Computed values

[GGA-PBEsol] LuCo3Be2 [P6/mmm], wavelength: 633, thickness: 10: CIE b* = 10, CIE 1976 a,b chroma = 10, flat-surface absorptance averaged over the solar spectrum = 34 %, T_vis (daylight, 10 nm thick film) = 28 %, spectral bandwidth of optical hyperbolicity = 0.00 eV, variation of reflectance R with polarisation at 633 nm = 12 points